DFT results

- V2W3Mo4 (space group P-3m1, trigonal): r²SCAN resistivity times mean free path along worst axis 9.21 ×10⁻¹⁶ Ω m²
- C24H24B2O6 (space group P-1, triclinic): r2SCAN+rVV10 electron density of states mass 7.2 m_e, effective density of conduction states at 300 K 4.8e+20 per cm³, distance to the next conduction band 0.03 eV, hole mass 5.4 m_e, hole density of states mass 7.5 m_e, effective density of valence states at 300 K 5.2e+20 per cm³
- Mg3Cu4Ga2 (space group C2/m): r²SCAN plasma frequency 6.07 eV, rms Fermi velocity 9.67 ×10⁵ m/s, resistivity times mean free path 13.5 ×10⁻¹⁶ Ω m², lowest plasma frequency 4.89 eV, highest plasma frequency 6.90 eV, resistivity times mean free path along best axis 11.1 ×10⁻¹⁶ Ω m²
- Ru3RhPt2 (space group P3m1), neutral Rh vacancy, 54-atom cell: r²SCAN density of states within about 0.4 eV of the Fermi level 1.030 states/eV per atom
- NaNO2 (space group Imm2): r²SCAN mean Bader charge (Na) 0.89 e, mean Bader charge (N) 0.49 e, mean Bader charge (O) -0.69 e
- ordered SnTe0.5Se1.5 (space group Pm, monoclinic), at 300 K: r2SCAN+rVV10 median speed (heat carriers along the worst direction) 1.1 km/s, median lifetime (heat carriers along the worst direction) 51 ps
- TiPtAu7 (space group Imm2, orthorhombic): PBEsol (remark: doubtful: it relaxed to a cell whose proportions differ from the given one's by over 8%) elastic Debye temperature 135.8 K
- Li6MgO4 (space group P4_2/nmc, tetragonal): r²SCAN calculated band gap 5.36 eV
- Gd3Au3Bi4 (space group I-43d, cubic), at 300 K: r2SCAN+rVV10 median free path (heat carriers) 49 nm, median speed (heat carriers) 1.6 km/s, median lifetime (heat carriers) 31 ps
- HfTe2/single-layer WS2: r2SCAN+rVV10 unrelaxed work of separation 0.261 J/m², spacing 3.53 Å, work function of the contact 4.89 eV, change of vacuum level on adding the sheet -0.00633 eV
- Sr2AuZn4Al3 (space group P-4m2, tetragonal): WC density of states within about 0.4 eV of the Fermi level 0.431 states/eV per atom
- P6/mmm YGa2(0001) on Im-3m W(110), fit 2: r2SCAN+rVV10 work of separation 3.84 J/m², shortest distance across 2.54 Å, contact potential -0.0548 eV
- boron monoselenide (space group Fm-3m, cubic): vdW-DF3-opt2 density of states within about 0.2 eV of the Fermi level 0.267 states/eV per atom, mean Fermi velocity 14.30 10⁵ m/s
- strontium thioaluminate (0 1 1) (space group Cccm, orthorhombic), terminated by 2 S, with Al beneath: r²SCAN outer atoms move out from slab middle (S) 0.06 Å
- Ba2Zn2As3 (space group C2/m, monoclinic): r2SCAN+rVV10 bulk over shear modulus 1.52, longitudinal sound speed 4.09 km/s, transverse sound speed 2.42 km/s, mean sound speed 2.68 km/s, Debye temperature 269 K, minimum lattice thermal conductivity 0.56 W/(m K)
- ThRu2SiC (1 1 2) (space group Cmcm, orthorhombic): r²SCAN work function 3.85 eV
- Na contact to 3C-SiC(110): r2SCAN with HSE06 band edges (remark: this method failed its lab check) electron barrier 0.79 eV, hole barrier 1.43 eV
- Sr2AuZn (space group P21/m): r²SCAN daylight through a 10 nm film 52 %, width of hyperbolic range 0.00 eV, mean interband ε2 from 800 to 2500 nm 33
- C2H4NaO6P (space group P2/c, monoclinic): r2SCAN+rVV10 mean Bader charge (Na) 0.90 e, mean Bader charge (H) 0.38 e, mean Bader charge (C) 1.09 e, mean Bader charge (P) 3.87 e, mean Bader charge (O) -1.42 e
- KCoAsO4 (space group R-3): r2SCAN+U energy above hull 0.0 meV/atom, density 3.73 g/cm³
- orthorhombic Y3Ge4(001)/hexagonal GaN(10-10) junction: r2SCAN+rVV10 shortest distance across 2.26 Å, interface dipole -1.14 eV
- Ni2RuAl3 (space group P4/mmm, tetragonal): r²SCAN bulk modulus 187 GPa
- Co(CO3)F (space group P2/c): r2SCAN+U+rVV10 formation energy -1.49 eV/atom
- Cu(NO3)2·6H2O (space group P-1, triclinic): r2SCAN+rVV10 nearest neighbours (H–O) 0.97 Å, nearest neighbours (N–O) 1.24 Å, nearest neighbours (Cu–O) 1.95 Å
- CsCl-type potassium hydride (space group Pm-3m, cubic), +1.2% biaxial strain in the (001) plane: PET-OMat-S+D3(BJ) (machine-learned potential) lowest optical phonon at the zone centre (negative if imaginary) 423.5 cm⁻¹
- Cmcm ScSi(001) on Pm-3m RbHgF3(110), fit 2: r2SCAN+rVV10 with HSE06 band edges (remark: this method failed a lab check: a barrier's change between two metals on one substrate) electron barrier 0.110 eV, hole barrier 2.11 eV
- LaSc5Al4 (space group P4/mmm, tetragonal): PBEsol elastic constant C33 80.42 GPa, elastic constant C44 68.73 GPa, Poisson's ratio (Hill average) 0.239, longitudinal speed of sound in a polycrystal 5.597 km/s, transverse speed of sound in a polycrystal 3.277 km/s, elastic Debye temperature 394.0 K
- Sr2ScNbO6 (space group C2/m, monoclinic): r²SCAN strongest infrared line 235 cm-1, strongest infrared line's intensity 2736 km/mol, total infrared intensity 14140 km/mol, highest polar longitudinal frequency 754 cm-1
- Ti5Mo (space group Cmmm, orthorhombic): PET-MAD-S 1.6 (machine-learned potential) lowest optical phonon at the zone centre (negative if imaginary) 109.8 cm⁻¹
- Fe6SiB (1 0 -1) (space group P2_1/m, monoclinic): r²SCAN surface energy 2.09 J/m2
- LaInSeTe (space group R3m, rhombohedral): r²SCAN elastic Debye temperature 173.4 K
- C12H10N4O2 (space group C2/c): HSE06 calculated band gap 4.65 eV